First-principles data

Experimentally, Br2Mo2S (Cmcm) has a band gap of 1.64 eV (single crystal, 298 K, cleaved surface, p-type, scanning tunneling spectroscopy). At the DFT-HSE06 level, Br2Mo2S (Cmcm, #63) shows a calculated E_gap of 1.79 eV. At the r2SCAN+U level, honeycomb layered BiNa3Ni2O6 shows a calculated E_gap of 1.75 eV. At the DFT-HSE06 level, Br5PuTl (C2/c, #15) shows a calculated E_gap of 1.65 eV. At the DFT-r2SCAN level, Ba5O6Sr (C2/m, #12) shows a calculated E_gap of 2.52 eV. At the DFT-HSE06 level, Rb2HfTaON3 (Pbca) shows a calculated E_gap of 3.21 eV. At the DFT-r2SCAN level, LiN16Ta8W4 (P4/mmm, #123) shows a calculated E_gap of 0.00 eV. Measurements on LaSb (Fm-3m) find a band gap of 0 eV (NaCl type, a metal, no gap). At the DFT-HSE06 level, NaCl-type LaSb (on the r2SCAN+rVV10 structure) shows a calculated E_gap of 0.00 eV. At the DFT-r2SCAN level, CaMoFe (Pmmn) shows a calculated E_gap of 0.00 eV. At the DFT-HSE06 level, Ge2Te3 (R-3m, #166) shows a calculated E_gap of 0.00 eV. At the DFT-HSE06 level, BaCr2HgO8 (R-3, #148) shows a calculated E_gap of 3.51 eV. At the DFT-HSE06 level, Ag2Mo2RhRu3 (Amm2, #38) (on the lattice of Mo2Ru3Ir2Rh) shows a calculated E_gap of 0.00 eV. According to DFT-HSE06, Y4Zr3O12 (P-1) has a calculated E_gap of 5.87 eV.